Ag2CdSnS4 [I-42m], face: (0 0 1) by r2SCAN+rVV10 => {001} Wulff area fraction 29 %